Computed values

With r2SCAN, we obtain for SnGa₂Ge₅ (P4̄2m) a cell volume V (8 atoms) of 195.5 Å³.

Calculations on rocksalt KI with r2SCAN+rVV10 yield a volume of the unit cell of 343.8 Å³ and a number of formula units Z of 4.

With r2SCAN+rVV10, we obtain for FeGa2Ge (P42/mnm) a volume of the conventional unit cell (Z = 4) of 250.1 Å³.

Calculations on Mn₂La₄Ca₂ON (I4/mmm) with r2SCAN yield a cell volume of 510.0 Å³ and a number of atoms in the cell of 20.

Calculations on InZnZr (P6₃/mmc) with r2SCAN yield a cell volume (Z = 2) of 116.7 Å³ and a volume per atom of 19.45 Å³.

Calculations on YCd₄O₁₀B₃ (Cm) with PBE yield a cell volume V (36 atoms) of 443.2 Å³ and a volume per atom of 12.31 Å³.

With SevenNet-l3i5 (machine-learned potential), we obtain for InSc₂Mg (Fm3̄m) a unit cell volume of 361.2 Å³ and a number of atoms in the cell of 16.

Calculations on VF₅ (P4̄) with r2SCAN+rVV10 yield a unit cell volume (Z = 8) of 903.8 Å³.

With PET-OMat-S (machine-learned potential), we obtain for OsSi (Pm3̄m) a unit cell volume (2 atoms) of 25.93 Å³.

With r2SCAN+D3(BJ)-ATM, we obtain for AlInPAs (R3m) a conventional cell volume (hexagonal axes) of 576.8 Å³ and a number of formula units Z of 6.

Calculations on Cu₆CdSi (P6̄m2) with PET-MAD-S 1.6 (machine-learned potential) yield a volume of the conventional unit cell of 100.8 Å³ and a number of atoms in the cell of 8.

With r2SCAN, we obtain for PtLu₂O₂ (I4/mmm) a unit cell volume (Z = 2) of 162.0 Å³.

Calculations on Ir₂TiWO₈ (Immm) with r2SCAN yield a volume of the unit cell (24 atoms) of 259.8 Å³.

With r2SCAN, we obtain for Sr3Ga2N4 (Pnna) a cell volume (Z = 4) of 581.4 Å³.

With PBE, we obtain for rocksalt ScN a volume of the conventional unit cell of 91.89 Å³, a number of formula units Z of 4 and a volume per atom of 11.49 Å³.

Calculations on Co₃GeAl₂ (P4/mmm) with LDA (remark: doubtful) yield a unit cell volume of 66.89 Å³, a number of atoms in the cell of 6 and a volume per atom of 11.15 Å³.